First-principles data

compound & symmetry & theory & result \\
\hline
simple cubic elemental silicon & - & DFT-r2SCAN & unit cell volume (1 atom) 16.12 Å³ \\
CsRbNa₂S₂ & #99 & MACE-MPA-0+D3(BJ) (machine-learned potential) & unit cell volume 169.9 Å³; number of formula units Z 1 \\